Computed values

1. MoZr5 (P4/mmm, no. 123): r²SCAN electric field gradient Vzz at Mo 4.87 ×10²¹ V/m², η of the EFG at Mo 0.00, Mo quadrupolar coupling constant CQ (absolute value) 2.59 MHz, Mo NQR frequency ν_NQR (highest line) 0.778 MHz
2. LaPd2Zn5 (Immm, no. 71): r²SCAN electric field gradient Vzz at La 11.2 ×10²¹ V/m², η of the EFG at La 0.55, La quadrupolar coupling constant CQ (absolute value) 55.9 MHz, La NQR frequency ν_NQR (highest line) 11.6 MHz, electric field gradient Vzz at Pd 2.62 ×10²¹ V/m², η of the EFG at Pd 0.72
3. La2H2TeSe (P-3m1): r²SCAN electric field gradient Vzz at La 7.45 ×10²¹ V/m², η of the EFG at La 0.00, La quadrupolar coupling constant CQ (absolute value) 37.1 MHz, La NQR frequency ν_NQR (highest line) 7.95 MHz, electric field gradient Vzz at H -0.34 ×10²¹ V/m², η of the EFG at H 0.00
4. As2K3S8Y (C2/c, no. 15): r²SCAN+rVV10 electric field gradient Vzz at Y -5.60 ×10²¹ V/m², η of the EFG at Y 0.49, electric field gradient Vzz at As -4.04 ×10²¹ V/m², η of the EFG at As 0.11, As quadrupolar coupling constant CQ (absolute value) 30.4 MHz, As NQR frequency ν_NQR (highest line) 15.2 MHz
5. Cu2GdO4Y (P-3m1, no. 164): r²SCAN electric field gradient Vzz at Gd 23.3 ×10²¹ V/m², η of the EFG at Gd 0.00, Gd quadrupolar coupling constant CQ (absolute value) 715 MHz, Gd NQR frequency ν_NQR (highest line) 358 MHz, electric field gradient Vzz at Y 12.5 ×10²¹ V/m², η of the EFG at Y 0.00
6. CoTaTi (Fddd, no. 70): r²SCAN electric field gradient Vzz at Ti -3.09 ×10²¹ V/m², η of the EFG at Ti 0.88, Ti quadrupolar coupling constant CQ (absolute value) 18.4 MHz, Ti NQR frequency ν_NQR (highest line) 3.62 MHz, electric field gradient Vzz at Ta 17.7 ×10²¹ V/m², η of the EFG at Ta 0.87
7. ordered Cd0.5Zn0.5F2 (I41/a, no. 88): r²SCAN electric field gradient Vzz at Cd -0.41 ×10²¹ V/m², η of the EFG at Cd 0.00, electric field gradient Vzz at Zn 2.85 ×10²¹ V/m², η of the EFG at Zn 0.00, Zn quadrupolar coupling constant CQ (absolute value) 8.41 MHz, Zn NQR frequency ν_NQR (highest line) 2.52 MHz
8. Cu2MnPd6 (C2/m, no. 12): r²SCAN electric field gradient Vzz at Mn -1.83 ×10²¹ V/m², η of the EFG at Mn 0.16, Mn quadrupolar coupling constant CQ (absolute value) 14.6 MHz, Mn NQR frequency ν_NQR (highest line) 4.36 MHz, electric field gradient Vzz at Cu -0.87 ×10²¹ V/m², η of the EFG at Cu 0.34
9. As2Ni7Te (I4/mmm, no. 139): r²SCAN electric field gradient Vzz at As 3.80 ×10²¹ V/m², η of the EFG at As 0.00, As quadrupolar coupling constant CQ (absolute value) 28.6 MHz, As NQR frequency ν_NQR (highest line) 14.3 MHz, electric field gradient Vzz at Te -0.84 ×10²¹ V/m², η of the EFG at Te 0.00
10. O9Pu3Tl (P-1, no. 2): r²SCAN+U electric field gradient Vzz at Tl -15.1 ×10²¹ V/m², η of the EFG at Tl 0.26
11. NbPdGa (I4mm): r²SCAN electric field gradient Vzz at Nb 3.35 ×10²¹ V/m², η of the EFG at Nb 0.00, Nb quadrupolar coupling constant CQ (absolute value) 25.9 MHz, Nb NQR frequency ν_NQR (highest line) 4.31 MHz, electric field gradient Vzz at Pd -0.46 ×10²¹ V/m², η of the EFG at Pd 0.00
12. CaCuIn3 (Pnma, no. 62): r²SCAN electric field gradient Vzz at Ca 0.91 ×10²¹ V/m², η of the EFG at Ca 0.85, Ca quadrupolar coupling constant CQ (absolute value) 0.898 MHz, Ca NQR frequency ν_NQR (highest line) 0.177 MHz, electric field gradient Vzz at Cu -0.76 ×10²¹ V/m², η of the EFG at Cu 0.29